formula & space group & case & method & remark & result \\
\hline
ditantalum silicide (101)/indium tantalate (010) interface & - & - & r²SCAN+rVV10 & - & d_min (film–substrate) 2.04 angstrom; interfacial dipole energy 0.31 eV \\
RbSm2CuS4 & Cmcm & - & r²SCAN & - & dimensionless Fröhlich coupling strength for electrons 1.77; conduction-band polaron binding energy 58 meV; effective mass of the electron polaron 0.95 m0; hole Fröhlich parameter αh 2.13; h⁺ polaron binding energy 71 meV; m_pol (holes) 1.6 m0 \\
Sr2RhRuO6 & R-3 & - & r²SCAN & - & 15 component of the elastic stiffness tensor in Voigt notation 4.2 GPa \\
copper(100)/cubic zinc sulfide (100) interface & - & - & r²SCAN+rVV10 & - & d_min (film–substrate) 2.20 angstrom; interfacial dipole energy -2.07 eV \\
Ca4GeP4 & P42/nmc & Vac_Ca & r²SCAN with HSE06 band edges & further charges may be stable & transition level (2+/2-) above Ev 0.53 eV; transition level (2+/2-) below Ec 0.28 eV \\
Ag2CdGeTe2Se2 & C2 & - & r²SCAN+rVV10 & - & G 13 GPa; tensile modulus 36 GPa \\
LiTlY2Cl8 & P2/m & - & r²SCAN+rVV10 & - & ΔE_hull 84 meV/atom; cohesion energy 4.23 eV atom⁻¹; ρ_calc 3.33 g/cc; formation energy per atom including spin-orbit coupling -2.283 eV atom⁻¹ \\
ScNiPtCu & Pmmm & - & r²SCAN & - & bulk modulus B 168 GPa \\
LaRhSn & P-62m & - & r²SCAN & - & plasma energy ħω_p along a 2.6 eV; plasma frequency ωp along c 2.9 eV \\
ZrO2 & Pca21 & In on Zr's site & DD-RSH-CAM & further charges may be stable & transition level (+/-) above Ev 1.58 eV; transition level (+/-) below Ec 4.87 eV \\
HfPtTi2S8 & P3m1 & - & rVV10 & - & single-crystal elastic constant C44 13.15 GPa; isotropic Poisson ratio (VRH) 0.238 \\
LiScAuGa & F-43m & - & PBEsol & - & lowest Γ-point phonon frequency excluding acoustic modes (imaginary reported as negative) 145.0 1/cm; average electronic part of the relative permittivity 20.33; n∞ (orientational average) 4.508; signed birefringence (nε − nω) 0.000 \\
EuGa2Se2S2 & Cccm & - & r²SCAN+rVV10 & - & magnetization M 0.00 μB per atom \\
yttrium tantalate (001)/ScAl3N4(010) [wurtzite (11-20)] heterojunction & - & - & r²SCAN+rVV10 with HSE06 band edges & - & valence-band edge of YTaO4 above that of ScAl3N4 -0.835 eV; conduction-band edge of YTaO4 above that of ScAl3N4 -0.243 eV \\
Sc4NiRh2Ag & R-3m & - & r²SCAN & - & resistivity–mean free path product along the worst axis 11.1 ×10⁻¹⁶ Ω m² \\
Mg4AuSn & R-3m & - & r²SCAN & - & unscreened plasma energy of the conduction electrons 5.13 eV; smallest principal Drude plasma energy ħω_p 5.03 eV; lowest plasmon excitation energy 10.75 eV; −Re(ε)/Im(ε) at a wavelength of 633 nm 0.52; solar absorptivity of the opaque material 38 %; T_lum (film thickness 10 nm) 52 % \\